Calculated properties

| Formula | Space group | System | Functional | Remark | Result |
|---|---|---|---|---|---|
| Ta₉O₂₁(PO₄) | #82 | - | r²SCAN + SOC | - | valence spin splitting 3 meV; conduction spin splitting 0.00 meV |
| Sc₃PtSi₃ | #62 | single phosphorus impurity atom | r²SCAN | it replaces Si | heat of solution at saturation 0.86 eV; change of volume -2.4 Å³ per solute atom |